DFT results

Q: What does r2SCAN give for KTa₅O₁₃ (space group Pbcm, no. 57)?
A: The mean Bader atomic volume of potassium is 20.1 Å^3, the mean Bader atomic volume of tantalum is 9.2 Å^3 and the mean Bader atomic volume of oxygen is 14.2 Å^3.